SOGGA predicts that ZrCu2Sn (No. 194) (-1.2% equibiaxial strain in (0001)) has a density of states N(E) averaged over approximately EF ± 0.2 eV of 0.237 states/eV per atom, a strain energy Es of 4.395 meV atom⁻¹ and an average in-plane stress (σxx + σyy)/2 (tensile > 0) of -3.562 GPa.
DFT (r2SCAN) gives ThFe5P3 (No. 62) a N(EF) of 0.49 per eV per atom.
MGGAC predicts that TiPt2Se6 (No. 12) has a median optical excitation energy of 2.761 eV.
DFT (r2SCAN) gives Cm2SeF4 (No. 166) an energy above the ground-state hull of 0.0 meV atom⁻¹, a cohesive energy (E_coh) of 5.70 eV per atom, a ρ of 9.83 g/cc, a net magnetisation of 0.00 μB per formula unit and an E_form (SOC) of -3.728 eV per atom.
DFT (r2SCAN) gives CeCoP (I41md) a magnetic moment per atom of 0.0 μ_B/atom.
DFT (r2SCAN) gives La6Cu2Ag (No. 71) a distance between nearest copper atoms of 2.50 Å, a shortest La–Cu bond length of 2.91 Å and a shortest La–Ag bond length of 3.24 Å.
r2SCAN+rVV10 gives ordered Y3SiTe1.5S0.5 (No. 12) an unscreened plasma energy of the conduction electrons of 3.49 eV, a smallest eigenvalue of the unscreened plasma frequency tensor of 2.67 eV, a lowest plasmon energy ħω_pl of 15.74 eV, a solar energy absorption of an opaque layer of 62 %, a T_vis of a 10 nm film of 46 % and an energy width ΔE of the hyperbolic window of 0.15 eV.
DFT (r2SCAN) predicts that Zr2TaRh (P4/mmm) has a Ta quadrupolar coupling magnitude of 2009 MHz, a position of the highest-frequency peak in the tantalum NQR spectrum of 430 MHz, a Rh-site Vzz of -5.83 ×10²¹ V/m² and a (Vxx − Vyy)/Vzz at the Rh site of 0.00.
rVV10 predicts that a neutral Se-on-S antisite (site 1 of 3) in Hf2SnS3Se3 (P3m1) (63-atom cell, from the pure elements) has a defect formation enthalpy ΔHf of 0.6 eV.
CHGNet 0.3.0 (machine-learned potential) gives rutile MgF2 (P42/mnm) (+1% biaxial strain in the (110) plane) a strain energy Es of 1.333 meV atom⁻¹ and an average in-plane stress (σxx + σyy)/2 (tensile > 0) of 1.918 GPa.
r2SCAN+U+rVV10 gives LiTl2VCl6 (No. 12) a magnetic moment per atom of 0.0 μ_B/atom.
hybrid DFT (HSE06) gives LiGdS2 (No. 141) a computed smallest direct band-gap energy Eg,dir of 2.94 eV.
r2SCAN + SOC predicts that mobile electrons in WSe2 (No. 187) (remark: The undoped crystal's own electrons and holes change the coefficient by 10 μV/K or more up to 10¹⁸ per cm³ at 900 K, and the second set's often at heavier doping and lower temperature too. Those values hang on the gap, and on giving electrons and holes the same relaxation time. r2SCAN usually makes a gap too narrow. HSE06 gives these bands a gap of 1.42 eV) has a thermopower at 900 K for a doping level of 1e+18 cm⁻³ of -674 μV K⁻¹, a thermopower at 900 K for a doping level of 1e+19 cm⁻³ of -528 μV K⁻¹, a thermopower at 900 K for a doping level of 1e+20 cm⁻³ of -335 μV K⁻¹ and a thermopower at 900 K for a doping level of 1e+21 cm⁻³ of -164 μV K⁻¹.
r2SCAN+rVV10 gives Y5BiSe4 (No. 12) an Y-4d N(EF) per eV per Y atom of 0.80, a Bi-6s N(EF) per eV per Bi atom of 0.007, a Bi-6p N(EF) per eV per Bi atom of 0.14 and a Se-4p N(EF) per eV per Se atom of 0.072.
DFT (r2SCAN) gives NdPS4 (No. 142) a P-site Vzz of -0.31 ×10²¹ V/m² and a (Vxx − Vyy)/Vzz at the P site of 0.79.
DFT (r2SCAN) gives Ti5VCo4 (No. 123) a Ti-3d N(EF) per eV per Ti atom of 0.76, a V-3d N(EF) per eV per V atom of 1.28 and a Co-3d N(EF) per eV per Co atom of 0.20.
HSE06 + SOC predicts that holes in Sr2ZnAsP (No. 36) has a thermopower at 600 K for a doping level of 1e+18 cm⁻³ of 532 μV K⁻¹, a thermopower at 600 K for a doping level of 1e+19 cm⁻³ of 338 μV K⁻¹, a thermopower at 600 K for a doping level of 1e+20 cm⁻³ of 174 μV K⁻¹ and a thermopower at 600 K for a doping level of 1e+21 cm⁻³ of 72 μV K⁻¹.
DFT (r2SCAN) gives Hf2NiPtCu2Al2 (No. 115) a shortest Hf–Cu bond length of 2.64 Å, a shortest Hf–Ni bond length of 2.64 Å, a shortest Cu–Al bond length of 2.66 Å, a shortest Ni–Al bond length of 2.66 Å and a shortest Pt–Al bond length of 2.71 Å.
hybrid DFT (HSE06) gives the Li_{Be} defect in HgBeS2 (No. 122) (remark: further charges may be stable) a (3+/-) charge transition level above the VBM of 0.38 eV and a (3+/-) charge transition level below the CBM of 2.11 eV.
DFT (r2SCAN) gives NaHg5 (No. 65) an energy width ΔE of the hyperbolic window of 0.00 eV and a mean imaginary part of the interband dielectric function from 800 to 2500 nm of 18.
r2SCAN+rVV10 with HSE06 band edges gives rhombohedral Ba3As2O8(01-12)/tetragonal CuInS2(110) a VBM of Ba3As2O8 relative to CuInS2 of -2.96 eV and a CBM of Ba3As2O8 relative to CuInS2 of 2.12 eV.
r2SCAN+rVV10 with HSE06 band edges gives the V_{Zn} defect in Zn3In2Se6 (No. 146) a number of unpaired electrons (q = 0) of 0.00, a number of unpaired electrons (q = -1) of 1 and a number of unpaired electrons (q = -2) of 0.00.
DFT (PBEsol) gives the Sn_{Cd} defect in CdIn2O4 (No. 141) (1-in-4 replacement) a computed widest DOS gap near the Fermi level EF of 0.263 eV and a computed energy gap between occupied and unoccupied states of 0.000 eV.
r2SCAN with HSE06 band edges predicts that the V_{F} defect in LiTiF5 (No. 15) (at (0.03, 0.26, 0.46), Wyckoff 8f) (remark: further charges may be stable; Its formation energy is below zero at every Fermi level, so either the crystal takes up this defect in bulk, or a competing phase that would limit it isn't listed) has a (+/0) charge transition level above the VBM of 3.75 eV and a (+/0) charge transition level below the CBM of 2.62 eV.